First-principles data

At the MACE-MPA-0 (machine-learned potential) level, cubic Ge$_{2}$Lu$_{2}$O$_{7}$ shows a unit-cell volume of 967.8 Å³ and a number of formula units Z of 8.
According to HSE06, B$_{6}$Be$_{4}$O$_{13}$ (I$\bar{4}$3m, no. 217) has a unit-cell volume (46 atoms) of 337.2 Å³.
At the PBEsol level, B$_{2}$K$_{3}$Nb$_{2}$O$_{12}$Ta (Amm2, no. 38) shows a volume of the unit cell of 524.3 Å³, a number of atoms in the cell of 40 and a volume per atom of 13.11 Å³.
At the PET-OMAD-S+D3(BJ) (machine-learned potential) level, In2TeSe (R3m) shows a cell volume V (hexagonal axes) of 358.5 Å³ and a number of formula units Z of 3.
At the r2SCAN level, Sn5S2Se2Te (R3m) shows a unit cell volume (hexagonal axes) of 830.8 Å³, a number of formula units Z of 3 and a volume per atom of 27.69 Å³.
According to r²SCAN+rVV10, PbTe$_{32}$Zn$_{31}$ (Pm, no. 6) has a unit-cell volume (64 atoms) of 1824 Å³ and a volume per atom of 28.50 Å³.
At the PBEsol level, I$_{2}$Mg$_{2}$SSb$_{2}$Se$_{3}$ (Cm, no. 8) shows a unit cell volume of 522.6 Å³ and a number of atoms in the cell of 20.
According to PBEsol, Al$_{4}$AsSb$_{3}$ (R3m, no. 160) has a volume of the conventional unit cell (hexagonal axes) of 664.7 Å³, a number of formula units Z of 3 and a volume per atom of 27.70 Å³.
According to r2SCAN, Mg2Hf2Pt4Sb3As (C2) has a unit cell volume of 495.8 Å³ and a number of atoms in the cell of 24.
At the HSEsol level, Ag$_{16}$Cd$_{7}$Ge$_{8}$PdS$_{32}$ (P1, no. 1) shows a unit cell volume of 1414 Å³ and a number of formula units Z of 1.
According to HSE06, La2PtO2 (P-3m1) has a conventional cell volume of 100.6 Å³ and a number of atoms in the cell of 5.
According to PBEsol, AsBiSb$_{2}$Sc$_{4}$ (P2/m, no. 10) has a volume of the conventional unit cell (Z = 1) of 189.4 Å³.